Simulation summary

According to r²SCAN with HSE06 band edges, the point defect Mg(Cu) in YCuOSe [P4/nmm, tetragonal] (defect formation energy minimized over growth conditions) (remark: further charges may be stable) has a defect formation energy at the valence band maximum (q = +1) of 0.26 eV, a defect formation energy at the valence band maximum (q = 0) of 2.49 eV and a defect formation energy at the valence band maximum (q = -1) of 4.63 eV. At the SevenNet-0 (machine-learned potential) level, BaCdAsF [P4/nmm, tetragonal] (remark: without LO-TO splitting) shows a highest optical phonon frequency at Γ of 249 cm^-1. At the r2SCAN level, CaRuO4 [Pbcn, orthorhombic] shows a logarithmic derivative of the magnetic moment with respect to volume of -0.41 and a K of 78.8 GPa. According to r²SCAN+rVV10 and r²SCAN, Se [C2221, orthorhombic] has an elastic constant C11 of 40.3 GPa, an elastic constant C12 of 2.9 GPa, an elastic constant C13 of -0.3 GPa, an elastic constant C22 of 18.7 GPa, an elastic constant C23 of 17.8 GPa and an elastic constant C33 of 25.7 GPa.